Simulation summary

Compound; Space group; Theory; Result
Mo2Nb4Ta3; #12; r²SCAN; "unit cell volume 313.2 Å³; number of atoms in the cell 18; volume per atom 17.40 Å³"
Zr2AlB6; R-3m; GGA-PBEsol; unit cell volume (hexagonal axes, 27 atoms) 260.5 Å³